Calculated properties

## CsK2In3Br6 [C2/m]
r2SCAN+rVV10 results
m_e*: 0.62 m_e